Al2FeO4 spinel was studied in HSE06+D3 (remark: D3 may have made this false), where its Fe spin magnetic moment m_s equals 3.29 Bohr magnetons.